Task: estimate the DFT-r2SCAN result for trigonal CoNiAl3 (space group P3m1).
Answer: volume of the conventional unit cell 67.00 Å³, number of formula units Z 1 and volume per atom 13.40 Å³